formula  space group  system  functional  remark  result
monoclinic ZrCr5P3  #11  -  DFT (r2SCAN)  -  B_0 113 GPa
tetragonal Pd2AuIn  #123  -  DFT (r2SCAN)  without LO-TO splitting  top zone-centre optical mode 178 cm^-1
TiCr2AlC2  P63/mmc  neutral Cr vacancy, Cr-rich  DFT (r2SCAN)  -  unrelaxed defect formation energy 3.81 eV; change in net magnetic moment 0.1 Bohr magnetons
trigonal PbPmInBr6  #163  -  r2SCAN+rVV10  4f levels left out  convex hull distance ΔE_hull 59 meV per atom; crystal density 4.67 g cm⁻³; formation energy with SOC -1.396 eV atom⁻¹
TaMnP  Pnma  -  DFT (r2SCAN)  -  plasma energy 3.13 eV; v_F,rms 3.19 ×10⁵ m/s; interconnect figure of merit ρλ 17.3 ×10⁻¹⁶ Ω m²; smallest principal plasma frequency 3.08 eV; plasma frequency along the direction where it is highest 3.21 eV; resistivity scaling figure of merit ρλ for the best axis 16.0 ×10⁻¹⁶ Ω m²
monoclinic Nb2VSe4  #12  -  DFT (r2SCAN)  -  B_0 86 GPa
tetragonal Sc2MgRu  #123  -  DFT (r2SCAN)  -  optical reflectivity R at 450 nm 44 %; optical reflectivity R at 550 nm 53 %; optical reflectivity R at 633 nm 55 %; optical reflectivity R at 650 nm 55 %
monoclinic Ge5As2Te8  #12  -  r2SCAN+rVV10  -  density of states at the Fermi level with spin-orbit coupling 0.26 per eV per atom
MoTe2/ZrSe3 heterobilayer  -  -  r2SCAN+rVV10 with HSE06 band edges  this method failed a lab check: barrier for holes  valence band step from MoTe2 to ZrSe3 -0.670 eV
ZrTi3Fe4  P4/mmm  -  DFT (r2SCAN)  -  Zr 4d partial density of states at the Fermi level per eV per Zr atom 0.38; Ti 3d partial density of states at the Fermi level per eV per Ti atom 0.40; Fe 3d partial density of states at the Fermi level per eV per Fe atom 0.63
Sc4Co6InGa  P-3m1  -  DFT (PBEsol)  -  computed E_g 0.00 eV
tetragonal Ti4TaAl5  #123  -  EAM (force field)  doubtful: it relaxed to a cell whose proportions differ from the given one's by over 8%; without LO-TO splitting  top zone-centre optical mode 282 cm^-1
monoclinic InHF  #12  -  r2SCAN+rVV10  -  In 5s partial density of states at the Fermi level per eV per In atom 0.045; In 5p partial density of states at the Fermi level per eV per In atom 0.12; H 1s partial density of states at the Fermi level per eV per H atom 0.002; F 2p partial density of states at the Fermi level per eV per F atom 0.012
Ni3Cu  Pmm2  -  DFT (r2SCAN)  -  elastic tensor component C44 60.8 GPa; elastic tensor component C55 74.9 GPa; elastic tensor component C66 62.7 GPa
cubic ScMgIrZn  #216  -  DFT (r2SCAN)  -  average Bader volume per Sc atom 10.4 Å³; average Bader volume per Mg atom 5.4 Å³; average Bader volume per Ir atom 30.9 Å³; average Bader volume per Zn atom 19.0 Å³
Rb2PdF5  P4/mmm  -  DFT (r2SCAN)  -  average volume per atom 19.3 Å³ per atom